DFT results

r²SCAN with HSE06 band edges gives the C49-TiSi2/silicon (100) metal-semiconductor junction, with interfacial Se (remark: this method failed its lab check) an n-SBH of 0.59 eV and a p-SBH of 0.53 eV.
r²SCAN+rVV10 with HSE06 band edges predicts that the gold (111)–sodium oxide (110) interface has an n-SBH of 1.45 eV.
r²SCAN+rVV10 with HSE06 band edges gives the tungsten (110)–barium oxide (001) interface an n-SBH of 0.554 eV.
r²SCAN with HSE06 band edges predicts that the tantalum/H-terminated diamond (100) metal-semiconductor junction (remark: this method failed its lab check) has an n-SBH of 4.64 eV and a p-SBH of 0.65 eV.
r²SCAN+rVV10 with HSE06 band edges predicts that cubic cobalt disilicide (111) on an orthorhombic palladium tetrafluoride (110) substrate (remark: this method failed a lab check: a barrier's change between two metals on one substrate) has an n-SBH of 0.85 eV and a p-SBH of 2.11 eV.
r²SCAN+rVV10 with HSE06 band edges predicts that cubic iron rhodium (100) on a cubic Mg3NF3 (100) substrate (remark: this method failed a lab check: a barrier's change between two metals on one substrate) has an n-SBH of 2.63 eV and a p-SBH of 2.85 eV.
r²SCAN+rVV10 with HSE06 band edges gives monoclinic Nb2Se (100) on an orthorhombic AlGaN2 (010) [wurtzite (10-10)] substrate (remark: this method failed a lab check: a barrier's change between two metals on one substrate) an n-SBH of 2.17 eV and a p-SBH of 2.22 eV.
r2SCAN predicts that N in place of Ge or Si at the interface of PtSi(110) on Si0.5Ge0.5(111) (1.25×10¹⁴ per cm²) (remark: another sort of site lies lower; the Fermi level reaches a band edge; an idealized interface; this method failed its lab check) has a ΦBn of 0.65 eV and a SBH for holes of -0.06 eV.
When Ni on Al2O3 is measured, the Schottky barrier for electrons is 3.5 eV (approximate, MOCVD film on GaN, reverse bias -1 V, thermal I-V activation energy). r²SCAN+rVV10 with HSE06 band edges gives the nickel (111)–corundum-type alumina (11−20) interface an n-SBH of 3.41 eV.
r²SCAN with HSE06 band edges gives the beryllium/6H-SiC (0001) metal-semiconductor junction (remark: this method failed its lab check) an n-SBH of 0.36 eV and a p-SBH of 2.55 eV.
r²SCAN with hybrid band edges gives the gallium nitride–amorphous Dy0.9Ta0.1O0.97N0.42 interface (remark: a learned potential made the glass; this method failed a lab check: barrier for electrons; 4f levels left out) a conduction band discontinuity (barrier for electrons) of 1.186 eV.
r²SCAN+rVV10 with HSE06 band edges predicts that fcc silver (111) on a columbite calcium metaniobate (100) substrate (remark: this method failed a lab check: a barrier's change between two metals on one substrate) has an n-SBH of 3.21 eV and a p-SBH of 2.07 eV.
r²SCAN+rVV10 with HSE06 band edges predicts that orthorhombic chrome carbide (001) on a cubic ceria (110) substrate (remark: this method failed a lab check: a barrier's change between two metals on one substrate) has an n-SBH of 0.73 eV and a p-SBH of 2.75 eV.
r²SCAN+rVV10 with HSE06 band edges gives P-3m1 Zr5Te6(11-20) on I-42d SiO2(110) (remark: this method failed a lab check: a barrier's change between two metals on one substrate) an n-SBH of 2.85 eV and a p-SBH of 4.98 eV.
r²SCAN+rVV10 with HSE06 band edges gives fcc aluminum (111) on a chalcopyrite silver aluminum telluride (110) substrate (remark: this method failed a lab check: a barrier's change between two metals on one substrate) an n-SBH of 1.03 eV and a p-SBH of 0.93 eV.
r²SCAN+rVV10 with HSE06 band edges gives β-Mo2N (001) on a tetragonal zinc fluoride (100) substrate (remark: this method failed a lab check: a barrier's change between two metals on one substrate) an n-SBH of 0.876 eV and a p-SBH of 5.28 eV.